First-principles data

Zr substituting for Y (Zr_{Y}) in AgYBaTe3 in #63 (in the growth that favours it most) was studied in r2SCAN+rVV10 with HSE06 band edges (remark: further charges may be stable), where its formation energy in the +1 charge state with the Fermi level at the valence band maximum equals -0.17 eV, its formation energy in the 0 charge state with the Fermi level at the valence band maximum equals 0.68 eV and its formation energy in the -1 charge state with the Fermi level at the valence band maximum equals 2.22 eV. Li substituting for Be (Li_{Be}) in CdBeGe2P4 in #82 (in the growth that favours it most) was studied in r2SCAN with HSE06 band edges, where its formation energy in the 0 charge state with the Fermi level at the valence band maximum equals 1.03 eV and its formation energy in the -1 charge state with the Fermi level at the valence band maximum equals 1.07 eV. Within r2SCAN with HSE06 band edges, Mg substituting for Li (Mg_{Li}) in lithium carbodiimide in #139 (in the growth that favours it most) (remark: further charges may be stable) is found to have a formation energy in the +1 charge state with the Fermi level at the valence band maximum of -2.00 eV and a formation energy in the -1 charge state with the Fermi level at the valence band maximum of 6.64 eV. Within r2SCAN with HSE06 band edges, interstitial As in BeGeAs2 in I-42d (in the growth that favours it most) is found to have a formation energy in the +3 charge state with the Fermi level at the valence band maximum of 4.15 eV, a formation energy in the +2 charge state with the Fermi level at the valence band maximum of 3.77 eV, a formation energy in the +1 charge state with the Fermi level at the valence band maximum of 3.50 eV, a formation energy in the 0 charge state with the Fermi level at the valence band maximum of 3.86 eV and a formation energy in the -1 charge state with the Fermi level at the valence band maximum of 4.52 eV. Within r2SCAN with HSE06 band edges, Mg substituting for Al (Mg_{Al}) in chalcopyrite AlGaAs2 (in the growth that favours it most) (remark: further charges may be stable) is found to have a formation energy in the -1 charge state with the Fermi level at the valence band maximum of 1.28 eV. Within r2SCAN+rVV10 with HSE06 band edges, Sr on Ra's site in Ra2SrSe3 in P-3m1 (in the growth that favours it most) is found to have a formation energy in the +2 charge state with the Fermi level at the valence band maximum of 0.49 eV, a formation energy in the +1 charge state with the Fermi level at the valence band maximum of 0.08 eV and a formation energy in the 0 charge state with the Fermi level at the valence band maximum of 0.14 eV. An In-site vacancy (V_{In}) in InScTe3 in #36 (in the growth that favours it most) was studied in r2SCAN+rVV10 with HSE06 band edges (remark: further charges may be stable), where its formation energy in the +3 charge state with the Fermi level at the valence band maximum equals 2.23 eV, its formation energy in the +2 charge state with the Fermi level at the valence band maximum equals 1.90 eV, its formation energy in the +1 charge state with the Fermi level at the valence band maximum equals 1.62 eV, its formation energy in the -1 charge state with the Fermi level at the valence band maximum equals 2.07 eV, its formation energy in the -2 charge state with the Fermi level at the valence band maximum equals 2.61 eV and its formation energy in the -3 charge state with the Fermi level at the valence band maximum equals 3.33 eV. Within r2SCAN with HSE06 band edges, F substituting for O (F_{O}) in molybdic oxide in #33 (site 4a at 0.2 0.29 0.46, in the growth that favours it most) (remark: further charges may be stable) is found to have a formation energy in the +1 charge state with the Fermi level at the valence band maximum of -2.44 eV. Within r2SCAN with HSE06 band edges, interstitial O in PdTiO4 in I41md (in equilibrium with the phases into which the crystal would decompose) (remark: further charges may be stable) is found to have a formation energy in the 0 charge state with the Fermi level at the valence band maximum of 2.14 eV. Within r2SCAN with HSE06 band edges, Br on N's site in Li6NBr3 in Ibca (site 8a at 0 0 0, in the growth that favours it most) (remark: further charges may be stable) is found to have a formation energy in the +2 charge state with the Fermi level at the valence band maximum of -3.09 eV and a formation energy in the 0 charge state with the Fermi level at the valence band maximum of 2.87 eV. Within r2SCAN with HSE06 band edges, a Cu-site vacancy (V_{Cu}) in aktashite (Hg3Cu6As4S12) (site 9b at 0.03 0.6 0, in the growth that favours it most) is found to have a formation energy in the +1 charge state with the Fermi level at the valence band maximum of 0.91 eV, a formation energy in the 0 charge state with the Fermi level at the valence band maximum of 0.61 eV and a formation energy in the -1 charge state with the Fermi level at the valence band maximum of 0.65 eV. Within r2SCAN+rVV10 with HSE06 band edges, a Cd-site vacancy (V_{Cd}) in CdAg2SiSe4 in #121 (in the growth that favours it most) (remark: further charges may be stable) is found to have a formation energy in the +2 charge state with the Fermi level at the valence band maximum of 1.77 eV, a formation energy in the 0 charge state with the Fermi level at the valence band maximum of 1.45 eV and a formation energy in the -2 charge state with the Fermi level at the valence band maximum of 2.04 eV. Within r2SCAN with HSE06 band edges, a H-site vacancy (V_{H}) in MgCsH3 in #166 (site 18h at 0.14 0.86 0.56, in equilibrium with the phases into which the crystal would decompose) (remark: further charges may be stable) is found to have a formation energy in the +1 charge state with the Fermi level at the valence band maximum of -1.95 eV, a formation energy in the 0 charge state with the Fermi level at the valence band maximum of 0.93 eV and a formation energy in the -1 charge state with the Fermi level at the valence band maximum of 5.03 eV. Within r2SCAN with HSE06 band edges, Sb substituting for Te (Sb_{Te}) in pyrite-type ruthenium ditelluride (in the growth that favours it most) is found to have a formation energy in the 0 charge state with the Fermi level at the valence band maximum of 1.41 eV and a formation energy in the -1 charge state with the Fermi level at the valence band maximum of 1.43 eV. Within r2SCAN with HSE06 band edges, Cl substituting for Se (Cl_{Se}) in Mo2RuSe4 in #2 (site 2i at 0.28 0.79 0.78, in the growth that favours it most) is found to have a formation energy in the +1 charge state with the Fermi level at the valence band maximum of 0.04 eV and a formation energy in the 0 charge state with the Fermi level at the valence band maximum of 0.92 eV. Within r2SCAN with HSE06 band edges, an O-site vacancy (V_{O}) in C2A in #46 (site 8c at 0.01 0.75 0.24, in the growth that favours it most) (remark: further charges may be stable) is found to have a formation energy in the +2 charge state with the Fermi level at the valence band maximum of -5.11 eV, a formation energy in the +1 charge state with the Fermi level at the valence band maximum of -2.16 eV and a formation energy in the 0 charge state with the Fermi level at the valence band maximum of 1.59 eV.